First-principles data

| Compound | Space group | System | Theory | Remark | Result | lab value |
|---|---|---|---|---|---|---|
| Hf–Si–O glass (16.7 at.% Hf, 16.7 at.% Si and 66.7 at.% O) | - | - | r2SCAN+rVV10 | a learned potential made the glass | vibrational entropy S_vib at 300 K 2.12 k_B per atom; ZPVE 85.8 meV atom⁻¹ | - |
| Ge₂Ta₂Y | I4/mmm, No. 139 | - | DFT-r2SCAN | - | E_hull 46 meV atom⁻¹; cohesive energy 6.16 eV/atom; density of states at the Fermi level 0.30 per eV per atom; unrenormalized Sommerfeld coefficient γ0 3.55 mJ/(mol K²); mass density 10.2 g cm⁻³; spin-orbit-corrected formation energy per atom -0.601 eV/atom | - |
| GaOSbSr | P6₃mc, No. 186 | - | DFT-r2SCAN | - | vibrational entropy at 50 K 16.8 J/(mol K); vibrational entropy at 100 K 48.0 J/(mol K); vibrational entropy at 200 K 98.0 J/(mol K); vibrational entropy at 298 K 132.4 J/(mol K); vibrational entropy at 600 K 198.8 J/(mol K); vibrational entropy at 1000 K 248.8 J/(mol K) | - |
| Mn2CoAl2B2 | Cmmm | - | DFT-r2SCAN | - | E_hull 19 meV atom⁻¹; cohesive energy 4.83 eV/atom; density of states at the Fermi level 0.37 per eV per atom; unrenormalized Sommerfeld coefficient γ0 6.09 mJ/(mol K²); mass density 5.72 g cm⁻³ | - |
| Si–B–C–H glass (5 at.% Si, 53 at.% B, 26 at.% C and 16 at.% H, 2.004 g/cm3) | - | - | r2SCAN+rVV10 | a learned potential made the glass | vibrational entropy S_vib at 300 K 0.904 k_B per atom; ZPVE 148 meV atom⁻¹ | - |
| Zr4Ta4N11 | C2/m | - | r2SCAN, harmonic | - | upper-to-lower edge frequency ratio of the lowest phonon band gap (r2SCAN, 1 if no gap) 1.06; zero-point energy (r2SCAN) 71.3 meV atom⁻¹; vibrational contribution to the entropy at 298 K using the r²SCAN functional 348 J/(mol K) | - |
| MAB phase AlB₂Mn₂ | Cmmm, No. 65 | - | DFT-r2SCAN | - | specific heat c at T = 300 K 0.601 J g⁻¹ K⁻¹; electronic heat capacity 1.5 J/(mol K) | - |
| InNi₂Sc₂ | P4/mbm, No. 127 | - | r2SCAN, harmonic | - | upper-to-lower edge frequency ratio of the lowest phonon band gap (r2SCAN, 1 if no gap) 1; zero-point energy (r2SCAN) 28.3 meV atom⁻¹; vibrational contribution to the entropy at 298 K using the r²SCAN functional 174.5 J/(mol K) | - |
| YAu2Sb | R3m | - | DFT-r2SCAN | - | E_hull 98 meV atom⁻¹; cohesive energy 4.06 eV/atom; density of states at the Fermi level 0.20 per eV per atom; unrenormalized Sommerfeld coefficient γ0 1.84 mJ/(mol K²); mass density 10.38 g cm⁻³; spin-orbit-corrected formation energy per atom -0.686 eV/atom | - |
| Cr₄NbTi | F4̄3m, No. 216 | - | DFT-r2SCAN | - | E_hull 92 meV atom⁻¹; cohesive energy 4.09 eV/atom; density of states at the Fermi level 0.55 per eV per atom; unrenormalized Sommerfeld coefficient γ0 7.86 mJ/(mol K²); mass density 7.15 g cm⁻³ | - |
| Si₄Ti₅ | P4₁2₁2, No. 92 | - | DFT-r2SCAN | - | E_hull 0.0 meV atom⁻¹; cohesive energy 5.50 eV/atom; density of states at the Fermi level 0.60 per eV per atom; unrenormalized Sommerfeld coefficient γ0 12.78 mJ/(mol K²); mass density 4.30 g cm⁻³ | density = 4.25 g/cm³ (tetragonal) |
| Au₁₄CuSb | Amm2, No. 38 | - | DFT-r2SCAN | - | E_hull 51 meV atom⁻¹; cohesive energy 3.36 eV/atom; density of states at the Fermi level 0.33 per eV per atom; unrenormalized Sommerfeld coefficient γ0 12.3 mJ/(mol K²); mass density 17.32 g cm⁻³; spin-orbit-corrected formation energy per atom 0.039 eV/atom | - |
| FeLaZn₁₁ | C2/m, No. 12 | - | DFT-r2SCAN | - | E_hull 74 meV atom⁻¹; cohesive energy 2.08 eV/atom; density of states at the Fermi level 0.29 per eV per atom; unrenormalized Sommerfeld coefficient γ0 8.7 mJ/(mol K²); mass density 7.49 g cm⁻³ | - |
| Ag₃As₂O₈ | P2₁/c, No. 14 | - | DFT-r2SCAN | - | vibrational entropy at 50 K 36 J/(mol K); vibrational entropy at 100 K 101 J/(mol K); vibrational entropy at 200 K 217 J/(mol K); vibrational entropy at 298 K 308 J/(mol K); vibrational entropy at 600 K 503 J/(mol K); vibrational entropy at 1000 K 660 J/(mol K) | - |
| CuCrP2Se6 | C2 | - | r2SCAN+rVV10 | At 298 K the displacement of Cu is too large for harmonic theory to hold | Cv(50 K) 90 J/(mol K); Cv(100 K) 155 J/(mol K); Cv(200 K) 208 J/(mol K); Cv(298 K) 228 J/(mol K); Cv(600 K) 243 J/(mol K); Cv(1000 K) 247 J/(mol K) | - |
| C₃N₂Ti₆ | C2/m, No. 12 | - | DFT-r2SCAN | - | E_hull 0.0 meV atom⁻¹; cohesive energy 6.88 eV/atom; density of states at the Fermi level 0.36 per eV per atom; unrenormalized Sommerfeld coefficient γ0 9.2 mJ/(mol K²); mass density 4.92 g cm⁻³ | - |
| DyNiSn | P6̄2m, No. 189 | - | DFT-r2SCAN | 4f levels left out | E_hull 11 meV atom⁻¹; density of states at the Fermi level 0.35 per eV per atom; unrenormalized Sommerfeld coefficient γ0 2.43 mJ/(mol K²); mass density 9.58 g cm⁻³; spin-orbit-corrected formation energy per atom -0.702 eV/atom | - |
| HfP₂V₃ | I4mm, No. 107 | +0.75% biaxial strain in the (110) plane | PBEsol+DMFT | - | Sommerfeld constant 15.792 mJ/(mol K²) | - |
| C₅H₅BF₄KNO | Pbcm, No. 57 | - | r2SCAN+rVV10 | - | Cv(50 K) 63 J/(mol K); Cv(100 K) 112 J/(mol K); Cv(200 K) 173 J/(mol K); Cv(298 K) 221 J/(mol K); Cv(600 K) 320 J/(mol K); Cv(1000 K) 376 J/(mol K) | - |
| Pt₅Sc₄Sr | P4/mmm, No. 123 | - | DFT-r2SCAN | - | E_hull 13 meV atom⁻¹; cohesive energy 5.85 eV/atom; density of states at the Fermi level 0.48 per eV per atom; unrenormalized Sommerfeld coefficient γ0 11.4 mJ/(mol K²); mass density 10.9 g cm⁻³; spin-orbit-corrected formation energy per atom -1.190 eV/atom | - |
| NdP₂Ru₂ | I4/mmm, No. 139 | - | DFT-r2SCAN | - | E_hull 0.0 meV atom⁻¹; density of states at the Fermi level 0.38 per eV per atom; unrenormalized Sommerfeld coefficient γ0 4.40 mJ/(mol K²); mass density 8.03 g cm⁻³ | - |
| AgAl₂Ti(110) surface | P4mm, No. 99 | 4.2 Å film | PBEsol+DMFT | - | Sommerfeld constant 24.372 mJ/(mol K²) | - |
| Ge₄InLa₂Rh₃ | P4̄m2, No. 115 | - | DFT-r2SCAN | - | E_hull 62 meV atom⁻¹; cohesive energy 5.02 eV/atom; density of states at the Fermi level 0.51 per eV per atom; unrenormalized Sommerfeld coefficient γ0 12.0 mJ/(mol K²); mass density 8.37 g cm⁻³ | - |
| CuGeNb | P4/nmm, No. 129 | - | DFT-r2SCAN | - | E_hull 0.0 meV atom⁻¹; cohesive energy 5.08 eV/atom; density of states at the Fermi level 0.18 per eV per atom; unrenormalized Sommerfeld coefficient γ0 1.26 mJ/(mol K²); mass density 8.61 g cm⁻³ | - |